According to r2SCAN, Zr5Si4 (P41212) has a density of states at the Fermi energy of 0.52 per eV per atom.
At the r²SCAN+rVV10 level, Ac2Th2O7 (Fd-3m, cubic) shows a volume per atom of 18 Å³ per atom.